First-principles data

Formula & Method & Reaction volume change ΔV/V$_{0}$ (elements → compound) [%] & Formation energy (E$_{form}$) [eV/atom] & Formation energy relative to competing phases [eV/atom] \\
\hline
NiAl$_{3}$ with copper occupying 4 out of 8 nickel sites & r2SCAN & 0.289 & -0.256 & 0.011 \\